DFT results

1. SnF<sub>3</sub> (C2/c): r²SCAN bulk modulus 14 GPa
2. MnNiBi (F-43m): r²SCAN bulk modulus 93 GPa